DFT results

formula & space group & theory & remark & result \\
\hline
NaCl-type NdN & - & r²SCAN & - & second-order elastic constant C$_{11}$ 295 GPa; second-order elastic constant C$_{12}$ 73.8 GPa; second-order elastic constant C$_{44}$ 98.1 GPa \\
V4CN & P21/c & r²SCAN & - & second-order elastic constant C$_{46}$ -0.1 GPa \\
monoclinic Ta$_2$Cr$_3$B$_4$ & P2$_1$/c & r²SCAN & - & second-order elastic constant C$_{11}$ 582 GPa; second-order elastic constant C$_{12}$ 191 GPa; second-order elastic constant C$_{13}$ 161 GPa; second-order elastic constant C$_{22}$ 589 GPa; second-order elastic constant C$_{23}$ 152 GPa; second-order elastic constant C$_{33}$ 596 GPa \\
cubic PdPtCuSn & F-43m & r²SCAN & elastically unstable & second-order elastic constant C$_{11}$ 170 GPa; second-order elastic constant C$_{12}$ 177 GPa; second-order elastic constant C$_{44}$ 72.2 GPa \\
monoclinic AgZnGa$_2$ & C2/c & r²SCAN & - & second-order elastic constant C$_{11}$ 114 GPa; second-order elastic constant C$_{12}$ 61.1 GPa; second-order elastic constant C$_{13}$ 64.9 GPa; second-order elastic constant C$_{22}$ 61.9 GPa; second-order elastic constant C$_{23}$ 63.5 GPa; second-order elastic constant C$_{33}$ 141 GPa \\
tetragonal MgGaAlSe$_4$ & I-4 & r2SCAN+rVV10 & - & second-order elastic constant C$_{16}$ 2.0 GPa \\
Sr3Au3Al2 & Cmcm & r²SCAN & - & second-order elastic constant C$_{11}$ 88.7 GPa; second-order elastic constant C$_{12}$ 40.1 GPa; second-order elastic constant C$_{13}$ 20.6 GPa; second-order elastic constant C$_{22}$ 52.4 GPa; second-order elastic constant C$_{23}$ 31.4 GPa; second-order elastic constant C$_{33}$ 72.9 GPa \\
triclinic Ge$_7$Si$_9$ & P1 & r²SCAN & - & second-order elastic constant C$_{24}$ 0.0 GPa; second-order elastic constant C$_{25}$ 0.1 GPa; second-order elastic constant C$_{26}$ 0.0 GPa; second-order elastic constant C$_{34}$ 0.1 GPa; second-order elastic constant C$_{35}$ 0.1 GPa; second-order elastic constant C$_{36}$ 0.0 GPa \\